Calculated properties

Crystal; Symmetry; Case; Method; Result
Zr₃Rh₂PdAlIn₂; Amm2; ε_biax = +2% in the (001) plane; DFT-LDA; D(E) averaged from about 0.2 eV below to about 0.2 eV above EF 0.565 states/eV per atom
RaOsF₆; R3̄m; -; r2SCAN meta-GGA; "mean Bader effective charge QB of Ra 1.82 e; mean Bader effective charge QB of Os 2.33 e; mean Bader effective charge QB of F -0.69 e"
AgSn₂GeAs₄; I4̄2m; -; r2SCAN+rVV10; "bare Drude plasma energy 3.33 eV; smallest principal value of unscreened ħω_p 2.88 eV; lowest volume plasmon energy Ep 1.09 eV; width of the transparency window above the plasmon 0.00 eV; total solar absorptance of an opaque surface 61 %; luminous transmittance of a 10 nm thick film 33 %"
PtNiSi₂; P4mm; -; HSE06 hybrid DFT; calculated energy band gap 0.00 eV
ZrTeS₄; P2/m; -; HISS+SOC; calculated energy band gap 1.59 eV
AuGeSb; P2₁3; -; PET-MAD-S 1.6 (machine-learned potential); volume 22.2 A^3/atom
ScHfCu₆; Pmm2; -; r2SCAN meta-GGA; "interband imaginary permittivity ε″ at 3 eV 13; interband imaginary permittivity ε″ at 5 eV 11"
SBTi (SrBi₄Ti₄O₁₅); Cmc2₁; -; r2SCAN meta-GGA; volume 12.8 A^3/atom
CsKThBr₆; P3̄1c; -; HSE06 hybrid DFT; "calculated smallest direct gap 5.76 eV; calculated band gap with SOC 5.64 eV; calculated direct band gap with SOC 5.64 eV"
SrNbF₆; R3̄m; -; r2SCAN meta-GGA; mass per unit volume 2.89 g cm⁻³
Cu2TiTe3; C2/m; -; r2SCAN meta-GGA; second-order elastic constant C46 0.4 GPa
half-Heusler ZrRhSb; -; ε_biax = +1% in the (110) plane; r2SCAN meta-GGA; "strain-induced change in total energy 3.148 meV atom⁻¹; mean biaxial stress (tension positive) 2.455 GPa"